DFT results

Formula & Symmetry & Theory & Remark & Total spin moment [μB per formula unit] \\
\hline
Ba18Sr35HgO54 & P1 & r2SCAN meta-GGA & - & 0.00 \\
Ac$_{3}$Mg$_{2}$Au$_{3}$In & No. 38 & r2SCAN meta-GGA & - & 0.00 \\
VCoRuGa & No. 216 & r2SCAN meta-GGA & - & 0.00 \\
Y$_{4}$IrSi$_{3}$ & No. 25 & r2SCAN meta-GGA & - & 0.42 \\
MgCuSb & No. 62 & r2SCAN meta-GGA & - & 0.00 \\
Rh$_{2}$CoGe & No. 139 & vdW-DF2 & - & 2.11 \\
V$_{2}$Si$_{2}$O$_{9}$ & No. 164 & r2SCAN meta-GGA & - & 0.00 \\
BaAgZrSbO$_{6}$ & No. 129 & r2SCAN meta-GGA & - & 0.00 \\
BiRh$_{3}$S$_{6}$ & No. 4 & r²SCAN+rVV10 & - & 0.00 \\
Co$_{2}$WAl & No. 123 & r2SCAN meta-GGA & - & 0.00 \\
CaPb$_{2}$TeO$_{6}$ & No. 148 & HSE06 hybrid DFT & - & 0.00 \\
MnFe2Pd5 & Pbam & r2SCAN meta-GGA & - & 0.00 \\
Ca7Cu16NiO32 & C2 & r²SCAN+U & the magnetic order is undecided & 2.00 \\
CdCoP$_{4}$O$_{12}$ & No. 15 & r²SCAN+U & - & 0.00 \\
TiGeRuO$_{6}$ & No. 102 & r2SCAN meta-GGA & - & 0.00 \\
TlSbTe$_{2}$ & No. 166 & r²SCANh & - & 0.00 \\
Li$_{2}$AgBi & No. 225 & r2SCAN meta-GGA & - & 0.00 \\
Mg$_{6}$Cd$_{2}$SeS$_{7}$ & No. 115 & r2SCAN meta-GGA & - & 0.00 \\
LiSrBi & No. 216 & HSE06 hybrid DFT & - & 0.00 \\
TlAgMnCl$_{6}$ & No. 149 & r²SCAN+U+rVV10 & - & 0.00 \\
Al$_{2}$TeSe & No. 11 & r²SCAN+D4 & - & 0.00 \\
Ba$_{3}$SeO$_{6}$ & No. 12 & r²SCAN+rVV10 & - & 0.00 \\
ZnBeSe$_{2}$ & No. 122 & r²SCAN+rVV10 & - & 0.00 \\
Rb$_{3}$NpF$_{8}$ & No. 139 & r2SCAN meta-GGA & - & 2.00 \\
TiPtTe4 & P2/m & r2SCAN meta-GGA & - & 0.26 \\
Ca3UO6 & R3 & r2SCAN meta-GGA & - & 0.00 \\
wurtzite-derived MnGeN$_{2}$ & - & r2SCAN meta-GGA & - & 0.00 \\
alpha-ThSi2-type CaSi$_{2}$ & - & r2SCAN meta-GGA & - & 0.00 \\
YAuBi & Pnma & r2SCAN meta-GGA & - & 0.00 \\
Y$_{2}$ErAuZn$_{2}$ & No. 164 & PBEsol+SOC & another spin order may be lower & 2.27 \\
Sc5Au3 & P63/mcm & r²SCAN+rVV10 & - & 0.00 \\
Rb$_{2}$NaTiF$_{6}$ & No. 71 & r²SCAN+U & - & 1.0 \\